DFT results

Compound	Space group	Theory	Volume of the unit cell (96 atoms) [Å³]
cesium cadmium indium telluride (CsCdInTe$_{3}$)	#15	vdW-DF2	4339